tetragonal ordered Mg$_{0.2}$Cd$_{0.8}$S (space group I-4, no. 82) by r2SCAN → shear modulus 18 GPa, Young's modulus 49 GPa
La3GaO6 (space group Cmc21) by r2SCAN → shear modulus 47 GPa, Young's modulus 125 GPa
monoclinic ScSb$_3$Te$_6$ (space group P2$_1$/m, no. 11) by r2SCAN+rVV10 → shear modulus 10 GPa, Young's modulus 26 GPa
tetragonal Ga$_2$ZnSiAs$_4$ (space group I-42m, no. 121) by r2SCAN → shear modulus 48 GPa, Young's modulus 119 GPa
Cs2NaSmCl6 (space group Fm-3m) by r2SCAN+rVV10 → shear modulus 13.5 GPa, Young's modulus 34.1 GPa, Poisson ratio 0.26, density 3.49 g/cm³, hydrostatic bulk modulus 24.0 GPa, universal anisotropy index 0.52
tetragonal SnRuGd (space group P4/nmm, no. 129) by r2SCAN → shear modulus 39 GPa, Young's modulus 101 GPa
hexagonal IrCoV (space group P6$_3$/mmc, no. 194) by r2SCAN → shear modulus 146 GPa, Young's modulus 369 GPa, Poisson ratio 0.27, density 13.4 g/cm³, hydrostatic bulk modulus 263 GPa, universal anisotropy index 0.30
monoclinic V$_4$Sc$_2$O$_9$ (space group P2/c, no. 13) by r2SCAN+U → shear modulus 83.7 GPa, Young's modulus 221 GPa, Poisson ratio 0.32, density 4.54 g/cm³, hydrostatic bulk modulus 207 GPa, universal anisotropy index 0.07
monoclinic Ni$_2$Co (space group P2$_1$/m, no. 11) by r2SCAN → shear modulus 91.4 GPa, Young's modulus 241 GPa, Poisson ratio 0.32, density 9.23 g/cm³, hydrostatic bulk modulus 222 GPa, universal anisotropy index 0.36
hexagonal AuSrSb (space group P-6m2, no. 187) by r2SCAN+rVV10 → shear modulus 28 GPa, Young's modulus 73 GPa
orthorhombic WNbO$_4$ (space group Cmmm, no. 65) by r2SCAN+U → shear modulus 73.7 GPa, Young's modulus 200 GPa, Poisson ratio 0.36, density 7.88 g/cm³, hydrostatic bulk modulus 227 GPa, universal anisotropy index 6.4
hexagonal W$_2$Si$_3$As$_3$SeS$_3$ (space group P-6, no. 174) by r2SCAN+D4 → shear modulus 21 GPa, Young's modulus 53 GPa